According to r²SCAN+rVV10, CuRbTe3Zr (space group P2_1/m) has a per-atom electron population of the occupied Rb(4p) states of 6.0, a Rb 4p-band center vs. VBM (occupied states) of -11.99 eV, a per-atom electron population of the occupied Cu(3d) states of 9.8, a Cu 3d-band center vs. VBM (occupied states) of -2.70 eV, a per-atom electron population of the occupied Zr(4d) states of 2.8 and a per-atom electron population of the occupied Te(5s) states of 1.8.

At the DFT (r2SCAN) level, Au4Fr4SSe3 (space group Imm2) (at 1.5 GPa) shows an a of 7.129 Å, a lattice parameter b of 13.63 Å, a c lattice constant of 8.621 Å, a ρ_calc of 7.727 g/cm^3, an average nearest-neighbor distance ⟨dNN⟩ of 2.798 Å and a shortest bond length from Se to its first coordination sphere of 2.432 Å.

At the r²SCAN+rVV10 level, Ta0.37Hf0.35Ge0.22W0.06O2.245 glass (remark: a learned potential made the glass; this method failed its lab check; its conductivities tend to be low) shows an Allen–Feldman (AF) thermal conductivity at T = 300 K of 0.635 W/m-K and a thermal diffusivity at 300 K of 0.288 mm²/s.

According to r²SCAN+rVV10, BaAgBi (space group P63/mmc) has a first-neighbor distance r(Ag–Bi) of 2.86 Å and a first-neighbor distance r(Ba–Ag) of 3.67 Å.

According to r²SCAN+rVV10, GaInSe5Sr2 (space group Cmc2_1) has a pressure coefficient of the band gap dE_g/dP of -25.0 meV/GPa, a calculated ∂Eg/∂(ln V) of 1.08 eV, a calculated change in the smallest direct energy gap per unit volumetric strain of 0.43 eV and a bulk modulus B of 43.2 GPa.

According to DFT (r2SCAN), a (0 0 1)-oriented surface of CoMn2Sn3 (space group Cmmm) has a surface energy per unit area of 0.86 J m-2.

At the r²SCAN+SOC level, Ta4TiW5 (space group P4/mmm) shows an electronic DOS in a window of about ±0.2 eV centered on the Fermi energy of 0.924 states/eV per atom.

At the DFT (r2SCAN) level, O8SnZr3 (space group P-43m) shows an incompressibility of 224 GPa.

At the r²SCAN+D3(BJ)-ATM level, BiSiTe3 (space group R-3) shows a minimum optical phonon frequency ω_min at the Γ point (imaginary modes negative) of 30.82 cm-1.

At the r²SCAN+rVV10 level, As3Ba2S2Th3 (space group I4/mmm) shows a formation energy per atom of -1.87 eV atom⁻¹.

At the DFT (r2SCAN) level, C2CoY (space group Amm2) shows a modulus of elasticity in shear of 103 GPa, a Young's modulus E of 258 GPa, a Poisson's ratio σ of 0.26, a ρ_calc of 5.98 g/cm^3, a bulk modulus B of 170 GPa and a Ranganathan–Ostoja-Starzewski anisotropy index of 0.45.

At the r²SCAN+rVV10 level, C3H4N6O (space group P2_1/c) shows an average net Bader charge per C atom of 0.74 e, an average net Bader charge per H atom of 0.12 e, an average net Bader charge per O atom of -0.53 e and an average net Bader charge per N atom of -0.36 e.